Simulation summary

KAgGaF6 (C2) by r2SCAN -> field gradient Vzz (K) -1.02 ×10²¹ V/m², field gradient's asymmetry (K) 0.43, quadrupole coupling size (K) 1.49 MHz, highest NQR line (K) 0.768 MHz, field gradient Vzz (Ag) -22.8 ×10²¹ V/m², field gradient's asymmetry (Ag) 0.30
Hf2Ta3Ge4 (P21/c) by r2SCAN -> field gradient Vzz (Hf) 8.81 ×10²¹ V/m², field gradient's asymmetry (Hf) 0.36, quadrupole coupling size (Hf) 718 MHz, highest NQR line (Hf) 152 MHz
CsCaZrF7 (Cmcm, #63) by r2SCAN -> field gradient Vzz (Cs) -8.64 ×10²¹ V/m², field gradient's asymmetry (Cs) 0.75, quadrupole coupling size (Cs) 0.717 MHz, highest NQR line (Cs) 0.144 MHz, field gradient Vzz (Ca) -2.31 ×10²¹ V/m², field gradient's asymmetry (Ca) 0.32
Hf3In3Al2 (P-62m, #189) by r2SCAN -> field gradient Vzz (Hf) -31.2 ×10²¹ V/m², field gradient's asymmetry (Hf) 0.24, quadrupole coupling size (Hf) 2545 MHz, highest NQR line (Hf) 542 MHz, field gradient Vzz (In) -7.73 ×10²¹ V/m², field gradient's asymmetry (In) 0.43
Zr3Mn2Fe (P4/mmm, #123) by r2SCAN -> field gradient Vzz (Mn) 0.04 ×10²¹ V/m²
Cu12Ga3Al (P4/mmm) by r2SCAN -> field gradient Vzz (Al) 0.01 ×10²¹ V/m²
BaPaTaS6 (P-31c) by r2SCAN+rVV10 -> field gradient Vzz (Ta) -11.2 ×10²¹ V/m², field gradient's asymmetry (Ta) 0.00, quadrupole coupling size (Ta) 862 MHz, highest NQR line (Ta) 185 MHz, field gradient Vzz (S) 2.84 ×10²¹ V/m², field gradient's asymmetry (S) 0.89
Sr2ScTaS6 (P2_1/c, #14) by r2SCAN -> field gradient Vzz (Sr) -2.84 ×10²¹ V/m², field gradient's asymmetry (Sr) 0.28, quadrupole coupling size (Sr) 20.9 MHz, highest NQR line (Sr) 3.47 MHz, field gradient Vzz (Sc) 0.77 ×10²¹ V/m², field gradient's asymmetry (Sc) 0.41
SrB4Se7 (Pmn2_1, #31) by r2SCAN -> field gradient Vzz (Sr) 1.14 ×10²¹ V/m², field gradient's asymmetry (Sr) 0.78, quadrupole coupling size (Sr) 8.38 MHz, highest NQR line (Sr) 1.32 MHz
La2PdGe3 (Fmmm, #69) by r2SCAN -> field gradient Vzz (Pd) 8.33 ×10²¹ V/m², field gradient's asymmetry (Pd) 0.03, quadrupole coupling size (Pd) 133 MHz, highest NQR line (Pd) 39.9 MHz
UTiO5 (C2/c) by r2SCAN -> field gradient Vzz (U) 51.4 ×10²¹ V/m², field gradient's asymmetry (U) 0.21, field gradient Vzz (Ti) 7.76 ×10²¹ V/m², field gradient's asymmetry (Ti) 0.39, quadrupole coupling size (Ti) 46.3 MHz, highest NQR line (Ti) 9.77 MHz
HfZr2TiO (P4/mmm, #123) by r2SCAN -> field gradient Vzz (Hf) 4.43 ×10²¹ V/m², field gradient's asymmetry (Hf) 0.00, quadrupole coupling size (Hf) 361 MHz, highest NQR line (Hf) 77.3 MHz, field gradient Vzz (Zr) -1.87 ×10²¹ V/m², field gradient's asymmetry (Zr) 0.26
Ca2FeO4 (I4_1/acd, #142) by r2SCAN+U -> field gradient Vzz (Ca) -3.13 ×10²¹ V/m², field gradient's asymmetry (Ca) 0.82, quadrupole coupling size (Ca) 3.09 MHz, highest NQR line (Ca) 0.614 MHz, field gradient Vzz (Fe) -0.10 ×10²¹ V/m², field gradient's asymmetry (Fe) 0.00
Sr2InNpS6 (P21/c) by r2SCAN+rVV10 -> field gradient Vzz (Sr) -3.11 ×10²¹ V/m², field gradient's asymmetry (Sr) 0.36, quadrupole coupling size (Sr) 23.0 MHz, highest NQR line (Sr) 3.79 MHz, field gradient Vzz (In) 3.10 ×10²¹ V/m², field gradient's asymmetry (In) 0.07
C15H11N5O (P-1, #2) by r2SCAN+rVV10 -> field gradient Vzz (O) 19.1 ×10²¹ V/m², field gradient's asymmetry (O) 0.23, quadrupole coupling size (O) 11.8 MHz, highest NQR line (O) 3.52 MHz
langbeinite-type Cs2Ca2Be3F12 by r2SCAN -> field gradient Vzz (Be) -0.038 ×10²¹ V/m², field gradient's asymmetry (Be) 0.79, quadrupole coupling size (Be) 0.048 MHz, highest NQR line (Be) 0.027 MHz
HfRh2Pd (P4/mmm) by r2SCAN -> field gradient Vzz (Hf) -2.05 ×10²¹ V/m², field gradient's asymmetry (Hf) 0.00, quadrupole coupling size (Hf) 167 MHz, highest NQR line (Hf) 35.7 MHz, field gradient Vzz (Rh) -4.25 ×10²¹ V/m², field gradient's asymmetry (Rh) 0.27
TiCo4Rh (F-43m, #216) by r2SCAN -> field gradient Vzz (Ti) 0.00 ×10²¹ V/m², field gradient Vzz (Co) -5.36 ×10²¹ V/m², field gradient's asymmetry (Co) 0.00, quadrupole coupling size (Co) 54.4 MHz, highest NQR line (Co) 11.7 MHz, field gradient Vzz (Rh) 0.00 ×10²¹ V/m²
Co7B3 (P6_3mc, #186) by r2SCAN -> field gradient Vzz (B) -0.52 ×10²¹ V/m², field gradient's asymmetry (B) 0.23, quadrupole coupling size (B) 0.508 MHz, highest NQR line (B) 0.256 MHz
Tl3In2I5 (C2/m, #12) by r2SCAN+rVV10 -> field gradient Vzz (In) 0.183 ×10²¹ V/m², field gradient's asymmetry (In) 0.53, quadrupole coupling size (In) 3.42 MHz, highest NQR line (In) 0.556 MHz
CaAu2Al5 (Immm) by r2SCAN -> field gradient Vzz (Ca) 3.23 ×10²¹ V/m², field gradient's asymmetry (Ca) 0.01, quadrupole coupling size (Ca) 3.19 MHz, highest NQR line (Ca) 0.683 MHz
SrLaAgS3 (Cmcm) by r2SCAN+rVV10 -> field gradient Vzz (La) 3.80 ×10²¹ V/m², field gradient's asymmetry (La) 0.66, quadrupole coupling size (La) 18.9 MHz, highest NQR line (La) 3.87 MHz
Ba8MgIn2 (Immm, #71) by r2SCAN -> field gradient Vzz (Mg) 0.80 ×10²¹ V/m², field gradient's asymmetry (Mg) 0.91, quadrupole coupling size (Mg) 3.83 MHz, highest NQR line (Mg) 1.03 MHz, field gradient Vzz (In) -4.56 ×10²¹ V/m², field gradient's asymmetry (In) 0.86
C12H8O10P2W2 (P-1, #2) by r2SCAN+rVV10 -> field gradient Vzz (W) 13.3 ×10²¹ V/m², field gradient's asymmetry (W) 0.16, field gradient Vzz (P) -7.47 ×10²¹ V/m², field gradient's asymmetry (P) 0.33
K2AgYbCl6 (R-3m, #166) by r2SCAN+rVV10 -> field gradient Vzz (K) -0.057 ×10²¹ V/m², field gradient's asymmetry (K) 0.00, quadrupole coupling size (K) 0.084 MHz, highest NQR line (K) 0.042 MHz, field gradient Vzz (Ag) -0.56 ×10²¹ V/m², field gradient's asymmetry (Ag) 0.00
AgFe(SeO4)2 (C2/m, #12) by r2SCAN+U -> field gradient Vzz (Ag) -4.85 ×10²¹ V/m², field gradient's asymmetry (Ag) 0.74, field gradient Vzz (Fe) -2.31 ×10²¹ V/m², field gradient's asymmetry (Fe) 0.99, field gradient Vzz (Se) -5.91 ×10²¹ V/m², field gradient's asymmetry (Se) 0.28
Zr2CuIn (I4/mmm, #139) by r2SCAN -> field gradient Vzz (Cu) 0.14 ×10²¹ V/m², field gradient's asymmetry (Cu) 0.00, quadrupole coupling size (Cu) 0.745 MHz, highest NQR line (Cu) 0.373 MHz, field gradient Vzz (In) 0.79 ×10²¹ V/m², field gradient's asymmetry (In) 0.00
CaPd3Si2 (Imma, #74) by r2SCAN -> field gradient Vzz (Ca) 2.06 ×10²¹ V/m², field gradient's asymmetry (Ca) 0.46, quadrupole coupling size (Ca) 2.03 MHz, highest NQR line (Ca) 0.425 MHz, field gradient Vzz (Si) 2.25 ×10²¹ V/m², field gradient's asymmetry (Si) 0.87
Sr2Pb2DyCu3O8 (P4/mmm, #123) by r2SCAN+U -> field gradient Vzz (Sr) -1.15 ×10²¹ V/m², field gradient's asymmetry (Sr) 0.00, quadrupole coupling size (Sr) 8.51 MHz, highest NQR line (Sr) 1.42 MHz, field gradient Vzz (Pb) -62.6 ×10²¹ V/m², field gradient's asymmetry (Pb) 0.00
Cu2V3W(PO4)6 (P1, #1) by r2SCAN+U -> field gradient Vzz (W) 15.7 ×10²¹ V/m², field gradient's asymmetry (W) 0.32
CaPtZn11 (C2/m, #12) by r2SCAN -> field gradient Vzz (Ca) -1.13 ×10²¹ V/m², field gradient's asymmetry (Ca) 0.01, quadrupole coupling size (Ca) 1.11 MHz, highest NQR line (Ca) 0.238 MHz
LaPuH2I4 (P-6m2, #187) by r2SCAN+rVV10 -> field gradient Vzz (La) 5.81 ×10²¹ V/m², field gradient's asymmetry (La) 0.01, quadrupole coupling size (La) 28.9 MHz, highest NQR line (La) 6.20 MHz